ReMn2Ga (Fm-3m, no. 225)
functional: GGA-PBEsol
mean Fermi velocity: 2.588 10⁵ m/s
shear modulus (Hill average): 117.8 GPa
Young's modulus (Hill average): 310.3 GPa
elastic constant C11: 406.6 GPa
elastic constant C12: 220.8 GPa
elastic constant C44: 138.1 GPa

WAg2Cu (P4/mmm, no. 123)
functional: r²SCAN
remark: doubtful
mean Fermi velocity: 4.477 10⁵ m/s

SrCaZnGa (F-43m, no. 216)
functional: OFR2
remark: doubtful
mean Fermi velocity: 5.933 10⁵ m/s

LaGe (lanthanum monogermanide) (P63/mmc, no. 194), started as NiAs type
functional: r²SCAN
remark: doubtful
mean Fermi velocity: 3.281 10⁵ m/s